Computed values

compound, space group, theory, longest distance from Sr to its first shell of neighbours [Å]
SrRu2Ga5, "Immm, #71", r2SCAN meta-GGA, 3.980